Simulation summary

At the PET-OMat-S (machine-learned potential) level, La9Ru2Sn3 in P-3m1 shows a unit-cell volume (Z = 1) of 454.5 Å³. According to PET-MAD-S 1.6 (machine-learned potential), CuSbS2O8 in Pm has a unit cell volume (12 atoms) of 155.2 Å³ and a volume per atom of 12.93 Å³.